{"compound": "orthorhombic Fe3Cs4F10", "space_group": "Cmce", "experiment": "Néel temperature 22 K (approximate)", "method": "r2SCAN+U", "Néel point [K]": 13, "MFA critical temperature T_c [K]": 54, "asymptotic Curie temperature [K]": -19, "total magnon bandwidth W_mag [meV]": 8.5, "largest spin-wave velocity [km/s]": 1.4}
{"compound": "orthorhombic Zr2Se2S", "space_group": "Immm", "method": "r2SCAN", "wavelength of the reflectance dip [nm]": 460, "R at the reflectance dip [%]": 25}
{"compound": "rhombohedral Ti2FeLiO6", "space_group": "R3", "method": "HSE06+BSE", "remark": "not the ground state", "exciton binding energy (lowest direct state) [eV]": 0.632, "energy of the lowest optically active exciton [eV]": 3.821, "n at 589 nm including e–h interaction": 2.351}
{"compound": "NaTi2O4", "space_group": "Fd-3m", "method": "r2SCAN", "density of states N(E) averaged over approximately E_F ± 0.4 eV [states/eV per atom]": 0.334}
{"compound": "Cu2HgSnS4", "space_group": "Pmn21", "method": "r2SCAN+SOC", "remark": "The undoped crystal's own electrons and holes change the coefficient by 10 μV/K or more up to 10¹⁹ per cm³ at 300 K, up to 10²⁰ at 600 K and up to 10²⁰ at 900 K, and the second set's often at heavier doping and lower temperature too. Those values, of which some even have their sign reversed, hang on the gap, and on giving electrons and holes the same relaxation time. r2SCAN usually makes a gap too narrow. HSE06 gives these bands a gap of 0.74 eV", "Seebeck coefficient along c at zero doping and T = 300 K [μV K⁻¹]": -100, "Seebeck coefficient along c at zero doping and T = 600 K [μV K⁻¹]": -92, "Seebeck coefficient along c at zero doping and T = 900 K [μV K⁻¹]": -84}
{"compound": "monoclinic Y2SiO5(20-1) on tetragonal AgTaF6(110)", "method": "r2SCAN+rVV10", "interfacial work of separation [J m-2]": 1.04, "shortest distance across the interface [angstrom]": 1.93, "interfacial dipole energy [eV]": -0.967}
{"compound": "trigonal MoWZrO8", "space_group": "P3m1", "method": "r2SCAN and r2SCAN+rVV10", "static dielectric constant ε_0": 11.2}
{"compound": "orthorhombic ZnMg2Se2S", "space_group": "Cmc21", "method": "r2SCAN", "absolute value of the nuclear quadrupole coupling constant of zinc [MHz]": 2.93, "highest nuclear quadrupole resonance frequency of zinc [MHz]": 0.817, "selenium electric field gradient (V_zz) [×10²¹ V/m²]": 7.12, "Se quadrupolar asymmetry parameter η_Q": 0.12, "sulfur electric field gradient (V_zz) [×10²¹ V/m²]": 3.69, "S quadrupolar asymmetry parameter η_Q": 0.88}
{"compound": "monoclinic OsY4Br4", "space_group": "C2/c", "system": "300 K", "method": "r2SCAN+rVV10", "median group speed of heat-carrying modes in the direction of poorest heat conduction [km/s]": 1.4, "median relaxation time of heat-carrying phonons along the lowest-κ direction [ps]": 15}
{"compound": "orthorhombic Ti2KSbO6", "space_group": "Pma2", "method": "r2SCAN", "magnetic moment [Bohr magnetons per atom]": 0.00}
{"compound": "orthorhombic V3B4(001) on orthorhombic V2B3(010)", "method": "r2SCAN+rVV10", "interfacial work of separation [J m-2]": 8.18, "shortest distance across the interface [angstrom]": 2.31, "contact potential difference [eV]": -0.0496}
{"compound": "tetragonal Ni4HfP2", "space_group": "P42/mnm", "method": "vdW-DF3-opt1", "calculated electronic band gap [eV]": 0.00}
{"compound": "CrZrSnO6", "space_group": "P42nm", "method": "HSE06", "calculated smallest valence-to-conduction band separation at the same k-point [eV]": 2.32, "calculated energy gap including spin-orbit interaction [eV]": 2.21}
{"compound": "tetragonal CrO", "space_group": "P42/mmc", "method": "HSE06", "remark": "not the ground state", "magnetic moment [Bohr magnetons per atom]": 2.00}
{"compound": "rhombohedral KH3Cl4", "space_group": "R-3c", "method": "r2SCAN", "E_hull [meV per atom]": 0.0, "cohesive energy E_c [eV atom⁻¹]": 2.65, "theoretical density [g/cc]": 1.79}
{"compound": "monoclinic Ga2Ag2S3Te", "space_group": "C2", "system": "biaxially strained by +1.5% in the (001) plane", "method": "GLLB-SC", "calculated electronic band gap [eV]": 1.72}